* orthorhombic Ag₅IrSc₆ [Cmmm]: DFT (PBEsol) unit cell volume 450.6 Å³, number of formula units Z 2, volume per atom 18.77 Å³
* hexagonal BrCoK₃O₃ [P6₃/m]: r2SCAN+U unit-cell volume 341.0 Å³, number of atoms in the cell 16
* hexagonal Ga₂SSe [P6̄m2]: SevenNet-0+D3(BJ) (machine-learned potential) unit cell volume 183.0 Å³, number of formula units Z 2
* monoclinic Cd₂HfO₆Sn [P2₁/c]: SevenNet-0 (machine-learned potential) conventional cell volume (20 atoms) 254.1 Å³
* monoclinic FInO₃Se [P2₁/m]: DFT (PBEsol) unit cell volume (12 atoms) 179.1 Å³
* rhombohedral ordered ZnS₀.₅Se₀.₅ [R3m]: DFT (PBE) unit cell volume (hexagonal axes) 267.5 Å³, number of atoms in the cell 12
* chalcopyrite MgP₂Sn: DFT (r2SCAN) cell volume 400.3 Å³, number of atoms in the cell 16, volume per atom 25.02 Å³
* LiAgVO4 [Imma]: r2SCAN+U cell volume V (Z = 4) 322.3 Å³
* zinc-blende InSb [F-43m]: r2SCAN+rVV10 conventional cell volume 277.1 Å³, number of atoms in the cell 8, volume per atom 34.64 Å³
* tetragonal MnRu₄V₅ [P4/mmm]: SevenNet-0 (machine-learned potential) cell volume V 132.6 Å³, number of atoms in the cell 10
* trigonal AuInSb₂ [P3m1]: DFT (PBEsol) cell volume (4 atoms) 124.1 Å³
* Cs2Pb2I2Cl3Br [Amm2]: DFT (r2SCAN) cell volume V 805.3 Å³, number of atoms in the cell 20
* monoclinic Ga₄NP₃ [Cm]: DFT (PBEsol) cell volume 283.2 Å³, number of atoms in the cell 16
* CuAl2-type BCr₂: DFT (r2SCAN) unit-cell volume 110.8 Å³, number of atoms in the cell 12, volume per atom 9.231 Å³
* Nb6PbSi [Pm-3]: DFT-LDA cell volume (Z = 1) 137.2 Å³
* Sc4FeCo3 [I4/mmm]: DFT (PBEsol) cell volume (Z = 2) 231.1 Å³, volume per atom 14.44 Å³